DFT results

We ran r2SCAN on As₄Pd₃Sr₂Zn [P-4m2, no. 115] and found that its unit cell volume (Z = 1) is 201.3 Å³.